DFT results

Crystal; Space group; Method; Result
BaAl2Si2; P-3m1; r2SCAN; "Ba 5p orbital occupancy per atom 5.9; centre of gravity of the occupied Ba 5p states with respect to the Fermi energy -13.70 eV; Al 3p orbital occupancy per atom 2.0; centre of gravity of the occupied Al 3p states with respect to the Fermi energy -4.16 eV; Si 3p orbital occupancy per atom 3.5; centre of gravity of the occupied Si 3p states with respect to the Fermi energy -2.46 eV"
Rb3NbPo2Se2; Fmm2; r2SCAN+rVV10; "Rb 4p orbital occupancy per atom 6.0; rubidium 4p band centre (filled states only, valence band top at zero) -10.92 eV; Nb 4d orbital occupancy per atom 3.9; niobium 4d band centre (filled states only, valence band top at zero) -2.10 eV; Po 6p orbital occupancy per atom 4.8; polonium 6p band centre (filled states only, valence band top at zero) -1.11 eV"
RbScGeTe3; P21/m; r2SCAN+rVV10; "Ge 4p orbital occupancy per atom 2.3; Te 5s orbital occupancy per atom 1.8; tellurium 5s band centre (filled states only, valence band top at zero) -10.77 eV; Te 5p orbital occupancy per atom 4.6; tellurium 5p band centre (filled states only, valence band top at zero) -2.22 eV"
Ba3Y2Cu2PtO10; C2/m; r2SCAN; "Pt 5d orbital occupancy per atom 7.6; platinum 5d band centre (filled states only, valence band top at zero) -3.91 eV; O 2p orbital occupancy per atom 5.1; oxygen 2p band centre (filled states only, valence band top at zero) -2.72 eV"
Zr5AgBi3; P63/mcm; r2SCAN; "Bi 6p orbital occupancy per atom 3.5; centre of gravity of the occupied Bi 6p states with respect to the Fermi energy -3.61 eV"
Au6ZnSb; P4/mmm; r2SCAN; "Sb 5p orbital occupancy per atom 3.6; centre of gravity of the occupied Sb 5p states with respect to the Fermi energy -3.89 eV"
Na2(NH3)2B12H12; P-3m1; r2SCAN+rVV10; "B 2p orbital occupancy per atom 2.4; boron 2p band centre (filled states only, valence band top at zero) -2.11 eV; N 2p orbital occupancy per atom 4.3; nitrogen 2p band centre (filled states only, valence band top at zero) -3.41 eV; H 1s orbital occupancy per atom 0.8; hydrogen 1s band centre (filled states only, valence band top at zero) -3.10 eV"
Cs2OsF6; I4/mmm; r2SCAN; "Cs 5p orbital occupancy per atom 6.0; cesium 5p band centre (filled states only, valence band top at zero) -8.15 eV; Os 5d orbital occupancy per atom 5.4; osmium 5d band centre (filled states only, valence band top at zero) -4.04 eV; F 2p orbital occupancy per atom 5.6; fluorine 2p band centre (filled states only, valence band top at zero) -5.57 eV"
RbGaThBr6; P-31c; r2SCAN+rVV10; "Th 5f orbital occupancy per atom 0.6; thorium 5f band centre (filled states only, valence band top at zero) -1.64 eV; Br 4p orbital occupancy per atom 5.3; bromine 4p band centre (filled states only, valence band top at zero) -1.96 eV"
Li2FeGeO4; Pmn21; r2SCAN+U; "O 2p orbital occupancy per atom 5.2; oxygen 2p band centre (filled states only, valence band top at zero) -3.86 eV"
UGeCl6; R-3; r2SCAN+U; "U 6d orbital occupancy per atom 2.1; U 5f orbital occupancy per atom 2.8; uranium 5f band centre (filled states only, valence band top at zero) -1.27 eV; Ge 4s orbital occupancy per atom 1.9; germanium 4s band centre (filled states only, valence band top at zero) -6.36 eV; Ge 4p orbital occupancy per atom 1.4"
Ba2Ir3Sn5; Ibam; r2SCAN; "Sn 5p orbital occupancy per atom 2.8; centre of gravity of the occupied Sn 5p states with respect to the Fermi energy -3.09 eV"